DFT results

At the r²SCAN level, CH3CsN2O [P2_12_12_1, no. 19] shows a r2SCAN Eg w/o SOC of 4.98 eV. According to r²SCAN, Nb7Co6 [R-3m] has a Nb 4d PDOS per atom integrated over occupied states of 4.3, a mean energy of the filled niobium 4d states measured from the Fermi level of -2.31 eV, a Co 3d PDOS per atom integrated over occupied states of 7.8 and a mean energy of the filled cobalt 3d states measured from the Fermi level of -2.31 eV. At the HSE level, Nb13AgO33 [C2, no. 5] shows a calculated Eg of 3.11 eV. At the r²SCAN with HSE06 band edges level, Va_Cl in Tm4O7BCl [P2_1/c, no. 14] (remark: further charges may be stable) shows a PL band width W(300 K) for hole capture by the 0 state of 0.61 eV.